Q: What does AM05 give for Ag3Ni3Sn2 (Pmm2)?
A: The unit-cell volume (8 atoms) is 123.8 Å³.

Task: estimate the r²SCAN+rVV10 result for Na$_3$Bi$_2$Cl$_9$ (P321).
Answer: unit-cell volume 422.4 Å³ and number of formula units Z 1

Q: What does DFT (r2SCAN) give for CePtSb (P6$_3$mc)?
A: The unit-cell volume (Z = 2) is 148.0 Å³ and the volume per atom is 24.67 Å³.

Q: What does DFT (PBE) give for NiB (P2$_1$3)?
A: The unit-cell volume (8 atoms) is 65.20 Å³ and the volume per atom is 8.150 Å³.

Q: What does PET-OMAD-S (machine-learned potential) give for In$_5$Al$_2$Sb$_3$As$_4$ (R3m)?
A: The unit-cell volume (hexagonal axes, Z = 3) is 1231 Å³.

Q: What does DFT (LDA) give for GaS$_2$ (P-1) (remark: doubtful: it relaxed to a cell whose proportions differ from the given one's by over 8%)?
A: The unit-cell volume (6 atoms) is 124.1 Å³.

Q: What does DFT (r2SCAN) give for MgTiNiCu (F-43m)?
A: The unit-cell volume is 221.5 Å³ and the number of atoms in the cell is 16.

Q: What does DFT (r2SCAN) give for LaLuCo$_2$Si$_2$ (Imma)?
A: The unit-cell volume (24 atoms) is 444.2 Å³.

Q: What does r²SCAN+rVV10 give for Cs$_4$MgCl$_6$ (R-3c)?
A: The unit-cell volume (hexagonal axes) is 2266 Å³, the number of formula units Z is 6 and the volume per atom is 34.33 Å³.

Q: What does DFT (r2SCAN) give for Ta$_2$VSiC$_4$ (P3m1)?
A: The unit-cell volume is 99.20 Å³ and the number of atoms in the cell is 8.

Q: What does PET-MAD-S 1.6+D3(BJ) (machine-learned potential) give for GaNH$_2$ (R3m)?
A: The unit-cell volume (hexagonal axes, 12 atoms) is 125.1 Å³ and the volume per atom is 10.42 Å³.

Q: What does DFT (r2SCAN) give for MgMnIr$_2$ (P4/mmm)?
A: The unit-cell volume is 56.36 Å³ and the number of formula units Z is 1.

Task: estimate the PET-OMat-S (machine-learned potential) result for TiSi (Cmmm).
Answer: unit-cell volume 58.48 Å³, number of atoms in the cell 4 and volume per atom 14.62 Å³

Q: What does r²SCAN+rVV10 give for blödite (Na$_2$Mg(SO$_4$)$_2$·4H$_2$O)?
A: The unit-cell volume (50 atoms) is 478.5 Å³.

Q: What does r²SCAN+U+rVV10 give for CaCu$_6$O$_8$ (C2/m)?
A: The unit-cell volume (Z = 2) is 337.5 Å³ and the volume per atom is 11.25 Å³.

Task: estimate the DFT (r2SCAN) result for BaAu$_5$ (R32).
Answer: unit-cell volume (hexagonal axes, Z = 3) 419.2 Å³

Q: What does DFT (PBEsol) give for Sc$_4$GeAsTe$_2$ (P2/m)?
A: The unit-cell volume is 177.9 Å³ and the number of formula units Z is 1.

Task: estimate the r²SCAN+rVV10 result for BaNiC2 (Amm2).
Answer: unit-cell volume 124.4 Å³ and number of formula units Z 2

Q: What does PBE+SOC give for rock-salt PbSe?
A: The unit-cell volume (Z = 4) is 238.3 Å³.

Q: What does hybrid DFT (HSE06) give for ZrNbAl$_4$ (F-43m)?
A: The unit-cell volume is 397.3 Å³ and the number of formula units Z is 4.

Q: What does MS1 give for Mg$_2$SeS (P-4m2)?
A: The unit-cell volume is 98.46 Å³ and the number of formula units Z is 1.

Q: What does DFT (PBEsol) give for LuScAg$_4$O$_8$ (I-4)?
A: The unit-cell volume (Z = 2) is 327.0 Å³.

Task: estimate the r²SCAN+rVV10 result for TlNbF$_6$ (R-3).
Answer: unit-cell volume (hexagonal axes, Z = 3) 410.4 Å³ and volume per atom 17.10 Å³

Task: estimate the DFT (r2SCAN) result for IrPd$_2$Sb$_2$Te (Pnma).
Answer: unit-cell volume 497.0 Å³ and number of formula units Z 4

Q: What does r²SCAN+rVV10 give for HfSeS (P2$_1$/m)?
A: The unit-cell volume (Z = 2) is 143.8 Å³.

Task: estimate the DFT (PBE) result for YAuSi (P6$_3$/mmc).
Answer: unit-cell volume 125.1 Å³ and number of formula units Z 2

Q: What does DFT (r2SCAN) give for CdSc4Ir2 (R-3m)?
A: The unit-cell volume (hexagonal axes) is 415.0 Å³, the number of formula units Z is 3 and the volume per atom is 19.76 Å³.

Q: What does vdW-DF-cx give for Gd$_5$Si$_3$ (P6$_3$/mcm)?
A: The unit-cell volume is 394.9 Å³, the number of atoms in the cell is 16 and the volume per atom is 24.68 Å³.

Task: estimate the r²SCAN+rVV10 result for BiAsPoS2 (P21/c).
Answer: unit-cell volume 558.6 Å³ and number of atoms in the cell 20

Q: What does hybrid DFT (HSE06) give for Ca$_2$Ni$_3$Ga (R-3m)?
A: The unit-cell volume (hexagonal axes, 18 atoms) is 294.1 Å³.

Task: estimate the DFT (PBE) result for TaGe (I-4m2).
Answer: unit-cell volume (Z = 2) 72.81 Å³ and volume per atom 18.20 Å³

Q: What does DFT (PBE) give for Na$_2$OsSe$_4$ (P-62m)?
A: The unit-cell volume is 473.0 Å³ and the number of atoms in the cell is 21.